Computed values

Q: What does r2SCAN+U give for CoTi(PO₄)₂ in P1̄?
A: The shear modulus is 47.4 GPa, the modulus of elasticity in tension is 113 GPa, the Poisson's coefficient ν is 0.19, the theoretical density is 3.53 g/cm3, the bulk modulus is 59.5 GPa and the AU is 0.46.

Task: estimate the vdW-DF3-opt1 result for SiH4 in C2/c (at 6 GPa).
Answer: V/N 8.1 A^3/atom

Task: estimate the r2SCAN meta-GGA result for a (100)-oriented Sr₂HfGeO₆ surface in P4/mmm (HfGeO₄ termination above Sr₂O₂ and, on the other side, Sr₂O₂ termination above HfGeO₄).
Answer: average surface formation energy 1.11 J m-2, filled surface-state level above Ev 0.86 eV and mean tensile surface stress averaged over in-plane directions 1.9 N/m

Task: estimate the r2SCAN meta-GGA result for Sm₃GaO₆ in Cmc2₁ (remark: 4f levels left out).
Answer: calculated bandgap energy 4.31 eV